EuGdAuTe3 (space group P21/m) / r2SCAN+rVV10 / plasma frequency 0.47 eV / rms Fermi velocity 1.40 ×10⁵ m/s / resistivity times mean free path 507 ×10⁻¹⁶ Ω m² / lowest plasma frequency 0.22 eV / highest plasma frequency 0.59 eV / resistivity times mean free path along best axis 358 ×10⁻¹⁶ Ω m²
Pt₆Ni₂W (space group No. 12) / r2SCAN / plasma frequency 3.52 eV / rms Fermi velocity 2.86 ×10⁵ m/s / resistivity times mean free path 12.7 ×10⁻¹⁶ Ω m² / lowest plasma frequency 3.18 eV / highest plasma frequency 3.74 eV / resistivity times mean free path along best axis 10.8 ×10⁻¹⁶ Ω m²
LaAuGe3 (space group I4mm) / r2SCAN / plasma frequency 5.21 eV / rms Fermi velocity 7.33 ×10⁵ m/s / resistivity times mean free path 15.1 ×10⁻¹⁶ Ω m² / lowest plasma frequency 2.90 eV / highest plasma frequency 6.04 eV / resistivity times mean free path along best axis 11.6 ×10⁻¹⁶ Ω m²
ZnY₃S₂ (space group No. 71) / r2SCAN / plasma frequency 3.20 eV / rms Fermi velocity 4.49 ×10⁵ m/s / resistivity times mean free path 22.7 ×10⁻¹⁶ Ω m² / lowest plasma frequency 2.98 eV / highest plasma frequency 3.48 eV / resistivity times mean free path along best axis 19.8 ×10⁻¹⁶ Ω m²
MnSbO4 (space group Cm) / r2SCAN+U / plasma frequency 1.57 eV / rms Fermi velocity 4.88 ×10⁵ m/s / resistivity times mean free path 98.0 ×10⁻¹⁶ Ω m² / lowest plasma frequency 0.08 eV / highest plasma frequency 2.71 eV / resistivity times mean free path along best axis 32.8 ×10⁻¹⁶ Ω m²
Pt₂BaSbAs (space group No. 11) / r2SCAN / plasma frequency 4.10 eV / rms Fermi velocity 5.53 ×10⁵ m/s / resistivity times mean free path 17.8 ×10⁻¹⁶ Ω m² / lowest plasma frequency 1.99 eV / highest plasma frequency 4.93 eV / resistivity times mean free path along best axis 12.6 ×10⁻¹⁶ Ω m²
Au₂PtRhBa₈ (space group No. 10) / r2SCAN / plasma frequency 1.84 eV / rms Fermi velocity 3.58 ×10⁵ m/s / resistivity times mean free path 55.0 ×10⁻¹⁶ Ω m² / lowest plasma frequency 1.69 eV / highest plasma frequency 1.93 eV / resistivity times mean free path along best axis 52.3 ×10⁻¹⁶ Ω m²
CuTlTeSe₃ (space group No. 63) / r2SCAN+rVV10 / plasma frequency 3.28 eV / rms Fermi velocity 5.68 ×10⁵ m/s / resistivity times mean free path 30.5 ×10⁻¹⁶ Ω m² / lowest plasma frequency 1.56 eV / highest plasma frequency 5.13 eV / resistivity times mean free path along best axis 15.2 ×10⁻¹⁶ Ω m²
ordered Hf₀.₅Ti₀.₅Ta₇ (space group No. 65) / r2SCAN / plasma frequency 5.94 eV / rms Fermi velocity 4.27 ×10⁵ m/s / resistivity times mean free path 6.50 ×10⁻¹⁶ Ω m² / lowest plasma frequency 5.12 eV / highest plasma frequency 7.11 eV / resistivity times mean free path along best axis 4.58 ×10⁻¹⁶ Ω m²
Cu₂VHfGe₄ (space group No. 99) / r2SCAN / plasma frequency 2.76 eV / rms Fermi velocity 4.64 ×10⁵ m/s / resistivity times mean free path 32.4 ×10⁻¹⁶ Ω m² / lowest plasma frequency 1.82 eV / highest plasma frequency 3.12 eV / resistivity times mean free path along best axis 26.1 ×10⁻¹⁶ Ω m²
D024 Pd₃Zr (space group No. 194) / r2SCAN / plasma frequency 2.94 eV / rms Fermi velocity 5.21 ×10⁵ m/s / resistivity times mean free path 33.8 ×10⁻¹⁶ Ω m² / lowest plasma frequency 2.78 eV / highest plasma frequency 3.24 eV / resistivity times mean free path along best axis 24.7 ×10⁻¹⁶ Ω m²
YMnSi2 (space group Cmcm) / r2SCAN / plasma frequency 2.38 eV / rms Fermi velocity 3.59 ×10⁵ m/s / resistivity times mean free path 33.8 ×10⁻¹⁶ Ω m² / lowest plasma frequency 2.19 eV / highest plasma frequency 2.58 eV / resistivity times mean free path along best axis 29.7 ×10⁻¹⁶ Ω m²
Bi₇Zr₁₀ (space group No. 162) / r2SCAN / plasma frequency 2.02 eV / rms Fermi velocity 2.40 ×10⁵ m/s / resistivity times mean free path 32.7 ×10⁻¹⁶ Ω m² / lowest plasma frequency 1.89 eV / highest plasma frequency 2.24 eV / resistivity times mean free path along best axis 28.8 ×10⁻¹⁶ Ω m²
ZnCo₂Fe (space group No. 123) / r2SCAN / plasma frequency 4.11 eV / rms Fermi velocity 4.14 ×10⁵ m/s / resistivity times mean free path 12.9 ×10⁻¹⁶ Ω m² / lowest plasma frequency 2.53 eV / highest plasma frequency 4.71 eV / resistivity times mean free path along best axis 9.71 ×10⁻¹⁶ Ω m²
TiZr₂In₂S₆ (space group No. 12) / r2SCAN / plasma frequency 1.39 eV / rms Fermi velocity 2.79 ×10⁵ m/s / resistivity times mean free path 74.2 ×10⁻¹⁶ Ω m² / lowest plasma frequency 0.77 eV / highest plasma frequency 1.77 eV / resistivity times mean free path along best axis 47.2 ×10⁻¹⁶ Ω m²
Fe₄WV₁₅ (space group No. 123) / r2SCAN / plasma frequency 4.25 eV / rms Fermi velocity 3.13 ×10⁵ m/s / resistivity times mean free path 10.2 ×10⁻¹⁶ Ω m² / lowest plasma frequency 3.57 eV / highest plasma frequency 4.55 eV / resistivity times mean free path along best axis 9.06 ×10⁻¹⁶ Ω m²
Li2Rh3B2 (space group Pbam) / r2SCAN / plasma frequency 3.85 eV / rms Fermi velocity 6.20 ×10⁵ m/s / resistivity times mean free path 22.6 ×10⁻¹⁶ Ω m² / lowest plasma frequency 3.54 eV / highest plasma frequency 4.29 eV / resistivity times mean free path along best axis 18.4 ×10⁻¹⁶ Ω m²
TaLaAsO (space group No. 129) / r2SCAN / plasma frequency 3.09 eV / rms Fermi velocity 3.92 ×10⁵ m/s / resistivity times mean free path 28.3 ×10⁻¹⁶ Ω m² / lowest plasma frequency 0.72 eV / highest plasma frequency 3.75 eV / resistivity times mean free path along best axis 20.1 ×10⁻¹⁶ Ω m²
Ga₄RhNi₃La₂ (space group No. 115) / r2SCAN / plasma frequency 3.86 eV / rms Fermi velocity 4.09 ×10⁵ m/s / resistivity times mean free path 14.2 ×10⁻¹⁶ Ω m² / lowest plasma frequency 2.62 eV / highest plasma frequency 4.35 eV / resistivity times mean free path along best axis 11.1 ×10⁻¹⁶ Ω m²
Sc₄La₅Si₄ (space group No. 87) / r2SCAN / plasma frequency 0.97 eV / rms Fermi velocity 1.40 ×10⁵ m/s / resistivity times mean free path 77.0 ×10⁻¹⁶ Ω m² / lowest plasma frequency 0.85 eV / highest plasma frequency 1.18 eV / resistivity times mean free path along best axis 54.4 ×10⁻¹⁶ Ω m²
PdBaGe₃ (space group No. 107) / r2SCAN / plasma frequency 4.97 eV / rms Fermi velocity 7.88 ×10⁵ m/s / resistivity times mean free path 16.7 ×10⁻¹⁶ Ω m² / lowest plasma frequency 3.93 eV / highest plasma frequency 5.41 eV / resistivity times mean free path along best axis 14.9 ×10⁻¹⁶ Ω m²
SnAgLa₄O (space group No. 63) / r2SCAN / plasma frequency 1.67 eV / rms Fermi velocity 2.59 ×10⁵ m/s / resistivity times mean free path 47.3 ×10⁻¹⁶ Ω m² / lowest plasma frequency 1.55 eV / highest plasma frequency 1.87 eV / resistivity times mean free path along best axis 37.4 ×10⁻¹⁶ Ω m²
Ni₅Sc₆Ge (space group No. 71) / r2SCAN / plasma frequency 4.57 eV / rms Fermi velocity 4.48 ×10⁵ m/s / resistivity times mean free path 11.1 ×10⁻¹⁶ Ω m² / lowest plasma frequency 4.31 eV / highest plasma frequency 4.85 eV / resistivity times mean free path along best axis 10.1 ×10⁻¹⁶ Ω m²
Ga₄Pd₂IrSr (space group No. 166) / r2SCAN / plasma frequency 4.60 eV / rms Fermi velocity 5.60 ×10⁵ m/s / resistivity times mean free path 14.9 ×10⁻¹⁶ Ω m² / lowest plasma frequency 2.71 eV / highest plasma frequency 5.30 eV / resistivity times mean free path along best axis 12.0 ×10⁻¹⁶ Ω m²